DFT results

Formula  Space group  Theory  Result
Ga<sub>3</sub>CoY<sub>2</sub>  No. 8  GGA-PBEsol  lowest zone-center optical phonon frequency (negative if imaginary) 76.91 cm^-1; electron-phonon coupling constant λ 0.628; mean free path of electrons at 300 K 2.895 nm
Sr2GaNbO6  I4/m  MACE-MPA-0+D3(BJ) (machine-learned potential)  lowest zone-center optical phonon frequency (negative if imaginary) -30.29 cm^-1